Calculated properties

[PET-OMAD-S (machine-learned potential)] Al2AsSb in R3m, no. 160: volume of the conventional unit cell (hexagonal axes) = 311.2 Å³, number of formula units Z = 3, volume per atom = 25.93 Å³
[DFT-HSE06] CaAs4 in P21/c: volume of the unit cell (10 atoms) = 272.9 Å³, volume per atom = 27.29 Å³
[vdW-DF3-opt1] GeSb2S4 in I-4m2, no. 119: volume of the unit cell = 319.6 Å³, number of formula units Z = 2
[r²SCAN+U] Mn2HfF8 in C2/m: cell volume V = 288.2 Å³, number of atoms in the cell = 22
[MACE-MPA-0 (machine-learned potential)] Ag2Al2STe3 in C2: unit cell volume = 465.5 Å³, number of formula units Z = 2
[DFT-PBE] potassium tin phosphide KSn3P3 in Pnma, no. 62: unit-cell volume (28 atoms) = 824.7 Å³, volume per atom = 29.45 Å³
[PET-OMat-S (machine-learned potential)] intermetallic TaTiW2Mo2 in I4/mmm, no. 139: unit-cell volume (24 atoms) = 389.5 Å³
[SCAN+rVV10] cesium rubidium selenide Cs3RbSe2 in P-4m2, no. 115: conventional cell volume (6 atoms) = 284.5 Å³